Simulation summary

We ran r2SCAN+rVV10 on ArSe2 (space group C2/c) and found that its E_form is 0.01 eV/atom.
We ran HSE06 on Ag₂Al₄MoNb (space group P-4m2) (on the lattice of NbMoCu2Al4) and found that its theoretical bandgap is 0.00 eV.
When the Ti₂InN(0001)/trigonal La₂O₃(0001) interface is calculated with r2SCAN+rVV10 with HSE06 band edges (remark: this method failed a lab check: a barrier's change between two metals on one substrate), the Schottky barrier height for electrons is 0.743 eV and the Schottky barrier height for holes is 4.53 eV.
When gamma-In₂Se₃ (space group P6₁) is calculated with r2SCAN + SOC, the thermoelectric power of the undoped crystal parallel to the a axis at 900 K is -762 μV K⁻¹.
We ran r2SCAN on OSTh (space group P4/nmm) and found that its Bader volume averaged over Th sites is 17.9 Å³, its Bader volume averaged over O sites is 11.4 Å³ and its Bader volume averaged over S sites is 24.2 Å³.
When ordered LaNi₂As₀.₅P₁.₅ (space group P-4m2) is calculated with r2SCAN, the imaginary part of the interband dielectric function at 0.5 eV is 59, the imaginary part of the interband dielectric function at 0.75 eV is 44, the imaginary part of the interband dielectric function at 1 eV is 24, the imaginary part of the interband dielectric function at 1.25 eV is 19, the imaginary part of the interband dielectric function at 1.5 eV is 14 and the imaginary part of the interband dielectric function at 2 eV is 14.
We ran HSE06 on S₃SeVY (space group P-1) and found that its theoretical band gap of the monolayer is 2.13 eV.
We ran HSE06 on KLu₂OP₂Rb (space group I4mm) and found that its theoretical bandgap is 0.92 eV.
We ran r2SCAN on CaCuNi₂ (space group R-3m) and found that its unscreened plasma energy of the conduction electrons is 3.05 eV, its lowest principal unscreened plasma frequency is 2.59 eV, its energy of the lowest plasmon mode is 8.78 eV, its −Re(ε)/Im(ε) at a wavelength of 633 nm is 0.37, its solar absorptance of an opaque sample is 39 % and its visible transmittance T_vis at a film thickness of 10 nm is 28 %.
When the (0001) facet of Ba₄Ca₈Sr (space group R-3m) (top layer Ba, then Ca and Ca) is calculated with r2SCAN, the surface formation energy is 0.44 J m-2.
We ran r2SCAN on FeNi₄Y (space group Cmmm) and found that its C11 is 244 GPa, its C12 is 101 GPa, its C13 is 97.3 GPa, its C22 is 259 GPa, its C23 is 103 GPa and its C33 is 297 GPa.
When Fm-3m Al(111) on R-3c InF3(0001) is calculated with r2SCAN+rVV10, the shortest film–substrate distance is 1.77 Å and the potential step due to the interface dipole is -0.789 eV.
We ran r2SCAN on CGe₂NZr₄ (space group P-3m1) and found that its EFG tensor eigenvalue V_zz for N is -0.15 ×10²¹ V/m², its asymmetry parameter of the electric field gradient at N is 0.00, its N quadrupolar coupling constant C_Q (absolute value) is 0.074 MHz and its N NQR frequency ν_NQR (highest line) is 0.056 MHz.
We ran LDA on HfWZn₄ (space group F-43m) and found that its density of states N(E) averaged over approximately E_F ± 0.2 eV is 0.428 states/eV per atom.
When Ga₂Ge₃Lu₃Ni (space group P-62m) is calculated with PET-OMat-S (machine-learned potential), the Hill-averaged shear modulus G_H is 46.58 GPa, the modulus of elasticity (Hill average) is 116.2 GPa, the second-order elastic constant C11 is 129.9 GPa, the second-order elastic constant C12 is 40.37 GPa, the second-order elastic constant C13 is 50.01 GPa and the second-order elastic constant C33 is 151.2 GPa.
When LaMoO₄ (space group Cmcm) (at 300 K) is calculated with r2SCAN+U, the lattice thermal conductivity (k_L) is 5.1 W/mK, the phonon thermal conductivity of the isotopically pure crystal is 5.1 W/mK, the lattice thermal conductivity κ_L for 100 nm grains is 3.6 W/mK, the lattice thermal diffusivity α_L is 2.4 mm²/s, the ρc_v is 2.14 MJ/(m³ K) and the heat-capacity-weighted relative anharmonic linewidth (% of phonon frequency) is 3.5.
When As on Ga's site in InGa7As8 (space group F-43m) (site 24g at 0.0 0.25 0.25) is calculated with r2SCAN with HSE06 band edges (remark: further charges may be stable), the ZPL energy for hole capture by the 0 charge state is 0.61 eV, the relaxation energy for hole capture in charge state 0 is 0.13 eV, the average vibrational quantum for hole capture by a center of charge 0 is 23 meV, the lower bound on the HR factor for hole capture at charge 0 is 5.7, the classical hole capture barrier (q = 0) is 0.44 eV and the emission peak energy for radiative hole capture in charge state 0 is 0.48 eV.
When CB electrons in α-HgI₂ (space group P4₂/nmc) is calculated with HSE06 + SOC, the Seebeck coefficient α for a doping density of 1e+18/cm³ at 600 K is -390 μV K⁻¹, the Seebeck coefficient α for a doping density of 1e+19/cm³ at 600 K is -202 μV K⁻¹ and the Seebeck coefficient α for a doping density of 1e+20/cm³ at 600 K is -70 μV K⁻¹.
We ran r2SCAN + SOC on holes in BaCeO3 (space group Imma) and found that its Seebeck coefficient α for a doping density of 1e+18/cm³ at 300 K is 540 μV K⁻¹, its Seebeck coefficient α for a doping density of 1e+19/cm³ at 300 K is 346 μV K⁻¹, its Seebeck coefficient α for a doping density of 1e+20/cm³ at 300 K is 178 μV K⁻¹ and its Seebeck coefficient α for a doping density of 1e+21/cm³ at 300 K is 91 μV K⁻¹.
When Sc₃SiTe₂ (space group Immm) is calculated with r2SCAN+rVV10, the cell volume per atom is 23.6 Å3/atom.
We ran r2SCAN+U on HfO₄V (space group C2/m) and found that its root mean square displacement (RMSD) of Hf along the crystallographic a axis at 298 K is 0.061 Å, its square root of the b-axis mean-square displacement of Hf at 298 K is 0.062 Å, its u_rms of Hf along c at 298 K is 0.064 Å, its root mean square displacement (RMSD) of V along the crystallographic a axis at 298 K is 0.064 Å, its square root of the b-axis mean-square displacement of V at 298 K is 0.069 Å and its u_rms of V along c at 298 K is 0.062 Å.
When Li₃Mg₂PaSe₆ (space group C2/m) is calculated with r2SCAN, the E_form is -1.52 eV/atom.
We ran r2SCAN on GaMnV₂ (space group Immm) and found that its rigidity modulus is 68.8 GPa, its tensile modulus is 169 GPa, its Poisson's ratio is 0.22, its ρ_calc is 6.84 g/cm^3, its B is 101 GPa and its A^U is 0.95.
When the (110) facet of Be₁₃Tm (space group Fm-3c) (top layer a half-occupied layer of TmBe, then Be) is calculated with r2SCAN, the surface relaxation Δz of the outer Tm atoms (relative to the slab center, outward positive) is -0.16 Å and the surface relaxation Δz of the outer Be atoms (relative to the slab center, outward positive) is 0.04 Å.